Calculated properties

When Rh3Ca2As (space group No. 166) is calculated with r²SCAN, the width of the hyperbolic frequency range is 0.00 eV and the ⟨ε2^inter⟩ (800–2500 nm) is 39.
We ran r²SCAN on LaMg4Sn2 (space group P42/mnm) and found that its width of the hyperbolic frequency range is 0.00 eV and its ⟨ε2^inter⟩ (800–2500 nm) is 33.
When MoVP (space group No. 62) is calculated with r²SCAN, the width of the hyperbolic frequency range is 0.00 eV and the ⟨ε2^inter⟩ (800–2500 nm) is 59.
We ran r²SCAN on AlZn3Ag3 (space group No. 176) and found that its width of the hyperbolic frequency range is 0.00 eV and its ⟨ε2^inter⟩ (800–2500 nm) is 17.
We ran r²SCAN on Ga2AgMg3 (space group No. 123) and found that its width of the hyperbolic frequency range is 0.00 eV and its ⟨ε2^inter⟩ (800–2500 nm) is 46.
We ran r²SCAN on Ga2Cu9Ca3 (space group No. 71) and found that its width of the hyperbolic frequency range is 0.00 eV and its ⟨ε2^inter⟩ (800–2500 nm) is 34.
When Au3Nb12Ta (space group No. 47) is calculated with r²SCAN, the width of the hyperbolic frequency range is 0.00 eV and the ⟨ε2^inter⟩ (800–2500 nm) is 73.
We ran r²SCAN on Au3CuLa2 (space group No. 25) and found that its width of the hyperbolic frequency range is 0.00 eV and its ⟨ε2^inter⟩ (800–2500 nm) is 38.
When Rh3Si (space group No. 62) is calculated with r²SCAN, the width of the hyperbolic frequency range is 0.00 eV and the ⟨ε2^inter⟩ (800–2500 nm) is 65.
When Cu4Mg2Ca3 (space group No. 12) is calculated with r²SCAN, the width of the hyperbolic frequency range is 0.00 eV and the ⟨ε2^inter⟩ (800–2500 nm) is 34.
We ran r²SCAN on Y3PdCu2 (space group Cmmm) and found that its width of the hyperbolic frequency range is 0.00 eV and its ⟨ε2^inter⟩ (800–2500 nm) is 24.
When Cu2LuNaP2 (space group No. 164) is calculated with r²SCAN, the width of the hyperbolic frequency range is 0.25 eV and the ⟨ε2^inter⟩ (800–2500 nm) is 1.0.
We ran r2SCAN+rVV10 on YTeS (space group No. 71) and found that its width of the hyperbolic frequency range is 2.12 eV and its ⟨ε2^inter⟩ (800–2500 nm) is 1.2.
When Cu3Pt4Ir (space group No. 139) is calculated with r²SCAN, the width of the hyperbolic frequency range is 0.00 eV and the ⟨ε2^inter⟩ (800–2500 nm) is 77.
When Ga2Pt3NiSc2 (space group No. 156) is calculated with r²SCAN, the width of the hyperbolic frequency range is 0.00 eV and the ⟨ε2^inter⟩ (800–2500 nm) is 34.
When AlCu2AgSe4 (space group No. 121) is calculated with r²SCAN, the width of the hyperbolic frequency range is 0.00 eV and the ⟨ε2^inter⟩ (800–2500 nm) is 13.